DFT results

We ran r²SCAN+U on AgMn$_{4}$O$_{8}$ (#12) and found that its J$_{s}$ is 0.91 T and its spin polarisation at the Fermi level is 100 %.
We ran DFT-HSE06 on Ti$_{2}$CSb (#194) and found that its lowest Γ-point phonon frequency excluding acoustic modes (imaginary reported as negative) is 82.89 cm-1.
When OI-HfO$_{2}$ is calculated with r²SCAN + spin-orbit coupling, the r2SCAN E$_{g}$ w/ SOC is 4.82 eV. When HfO2 (phase not stated) is measured, the band gap is 5.8 eV (approximate).
When Ca$_{3}$SiN (#221) is calculated with DFT-r2SCAN, the unscreened plasma frequency is 2.89 eV, the Fermi velocity v$_{F}$ (rms) is 3.47 ×10⁵ m/s, the ρ$_{0λ}$ product is 22.2 ×10⁻¹⁶ Ω m² and the spin polarization P of the electric current is -33 %.
When a Se-on-Bi antisite (SeBi) in Bi$_{2}$Se$_{3}$ (#12) (site 4i at 0.23 0 0.7, in the growth that favours it most) is calculated with r²SCAN+rVV10 with HSE06 band edges, the defect formation energy of the +1 charge state for E$_{F}$ at the valence band edge is 0.67 eV and the defect formation energy of the -1 charge state for E$_{F}$ at the valence band edge is 2.05 eV.
We ran DFT-r2SCAN on Ga2TaAsO8 (Cmmm) (-1.2% biaxial strain in the (010) plane) and found that its energy difference ΔE with respect to the unstrained lattice is 5.965 meV atom⁻¹ and its average of the two in-plane principal stresses (tension taken as positive) is -8.007 GPa.
When amorphous B70Si30 oxynitride with 40% N is calculated with DFT-r2SCAN (remark: a learned potential made the glass), the static dielectric constant is 4.50.
When VMnAl (#156) is calculated with DFT-r2SCAN, the mean V spin magnetic moment including the spin polarization it induces is 1.85 Bohr magnetons and the mean Mn spin magnetic moment including the spin polarization it induces is 2.68 Bohr magnetons.
When LaMn$_{2}$SiN (#63) (-0.75% uniaxial strain along [100]) is calculated with DFT-PBEsol, the calculated E$_{gap}$ is 0.00 eV.
We ran HSE06 + spin-orbit coupling on MgCuP (#62) and found that its intrinsic σ/τ along c at 300 K is 0.00010 ×10¹⁸ per Ω m s, its intrinsic σ/τ along c at 600 K is 0.034 ×10¹⁸ per Ω m s and its intrinsic σ/τ along c at 900 K is 0.31 ×10¹⁸ per Ω m s.
We ran HSE06 + spin-orbit coupling on electrons in chalcopyrite LiInSe$_{2}$ and found that its thermoelectric power (TEP) at 900 K with doping of 1e+18 per cubic centimetre is -462 μV/K, its thermoelectric power (TEP) at 900 K with doping of 1e+19 per cubic centimetre is -269 μV/K and its thermoelectric power (TEP) at 900 K with doping of 1e+20 per cubic centimetre is -108 μV/K.
We ran DFT-r2SCAN on K$_{2}$CN$_{2}$ (#12) and found that its vib. free energy (50 K) is 78 meV atom⁻¹, its vib. free energy (100 K) is 75 meV atom⁻¹, its vib. free energy (200 K) is 60 meV atom⁻¹, its vib. free energy (298 K) is 36 meV atom⁻¹, its vib. free energy (600 K) is -72 meV atom⁻¹ and its vib. free energy (1000 K) is -267 meV atom⁻¹.